Computed values

compound	space group	system	method	frequency below which phonons contribute 50% of κ_L in 100 nm grains [1/cm]	frequency below which phonons contribute 90% of κ_L in 100 nm grains [1/cm]
GaAlS3	Cc	at 600 K	r2SCAN meta-GGA	59	132
perovskite LuGaO3	Pnma	at 600 K	r2SCAN meta-GGA	75	372
DyRbS2	R-3m	at a temperature of 600 K	r2SCAN+rVV10	61	116
TbPS	Pnma	at a temperature of 300 K	r2SCAN meta-GGA	79	177
HfSc2MnS6	R3	at a temperature of 300 K	r2SCAN meta-GGA	56	206
MgWO4	C2/c	at 600 K	r2SCAN+rVV10	71	448
Ti2Fe3Sb2	R3m	at 600 K	r2SCAN meta-GGA	89	203
GaBi3S6	Cmc2_1	at a temperature of 300 K	r2SCAN+rVV10	32	164